Calculated properties

compound  symmetry  theory  remark  result
trigonal Ba3Mn2MoO9  P-3m1, trigonal  r2SCAN+U  -  unit cell volume (Z = 1) 196.8 Å³
monoclinic Mn3Cr(PO4)4  Pm, monoclinic  r2SCAN+U  -  volume of the unit cell (24 atoms) 269.8 Å³
trigonal Sr3Ti2RuO9  P-3m1, trigonal  MACE-MPA-0 (machine-learned potential)  -  unit cell volume (15 atoms) 186.0 Å³
trigonal Al3InC2O2  P3m1, trigonal  PBEsol  -  volume of the unit cell 99.47 Å³; number of formula units Z 1
Lu4Co7Ni3Ga4  R-3m  PBE  -  unit cell volume (hexagonal axes) 786.2 Å³; number of formula units Z 3
tetragonal yttrium orthotantalate  P-4m2, tetragonal  PBE  -  unit cell volume 70.03 Å³; number of atoms in the cell 6; volume per atom 11.67 Å³
hexagonal V4WN5  P-6m2, hexagonal  PBE  -  unit-cell volume (10 atoms) 90.00 Å³
monoclinic TlNbO4  P2/c, monoclinic  HSE06  -  unit cell volume 152.4 Å³; number of formula units Z 2
cubic indium(III) nitride  -  PW91  -  volume of the conventional unit cell 127.6 Å³; number of atoms in the cell 8; volume per atom 15.95 Å³
monoclinic RbAsF4  C2, monoclinic  PBEsol  -  unit-cell volume (12 atoms) 227.2 Å³
γ-tellurium(IV) oxide  -  LDA  doubtful: it relaxed to a cell whose proportions differ from the given one's by over 8%  unit cell volume (12 atoms) 165.5 Å³
monoclinic LaSn  P2_1/m, monoclinic  PBEsol  -  volume of the conventional unit cell 123.8 Å³; number of formula units Z 2
Al2CO  I-42d  r2SCAN+rVV10  -  unit cell volume (16 atoms) 178.1 Å³
MoSi2-type Hf2Cu  I4/mmm  AM05  -  cell volume V (Z = 2) 108.2 Å³; volume per atom 18.04 Å³
rhombohedral MgNi2In4  R-3m, rhombohedral  PBEsol  -  unit-cell volume (hexagonal axes, 21 atoms) 427.0 Å³
rhombohedral Mg2HgZnS4  R3m, rhombohedral  PBEsol  -  volume of the conventional unit cell (hexagonal axes) 536.6 Å³; number of atoms in the cell 24